First-principles data

YNi (Pm-3m, No. 221) by r²SCAN -> net moment 0.00 μB per atom
Sr4SnS5 (I4/mmm, No. 139) by HSE06 -> net moment 0.00 μB per atom
Mg2GeO4 (Fd-3m, No. 227) by r²SCAN -> net moment 0.00 μB per atom
NaCa2AsTe4 (Cm, No. 8) by r²SCAN -> net moment 0.00 μB per atom
NbOsSi (P-62m, No. 189) by PBE -> net moment 0.00 μB per atom
La3CO2I3 (P-1, No. 2) by r2SCAN+rVV10 -> net moment 0.00 μB per atom
LiCa2Zn (Amm2, No. 38) by r²SCAN -> net moment 0.00 μB per atom
KSbP2S6 (P21, No. 4) by r2SCAN+rVV10 -> net moment 0.00 μB per atom